YZrF7 (P21, no. 4)
functional: r²SCAN
spontaneous polarisation: 0.0 μC/cm²
switching barrier upper bound: 0.3 meV/atom
polar well depth upper bound: 0.3 meV/atom
non-polar reference's energy above the crystal: 0.3 meV/atom